- tetragonal ScAs2S4I (space group P4/mmm): PBEsol conventional cell volume (8 atoms) 213.8 Å³, volume per atom 26.73 Å³
- orthorhombic NbO(PO4) (space group Pnma): r2SCAN unit-cell volume 409.4 Å³, number of atoms in the cell 28
- cubic intermetallic MgTiAgTl (space group F-43m): LDA conventional cell volume 288.4 Å³, number of atoms in the cell 16
- tetragonal Mg2SnSSe2 (space group I4mm): PBEsol conventional cell volume 262.1 Å³, number of formula units Z 2, volume per atom 21.84 Å³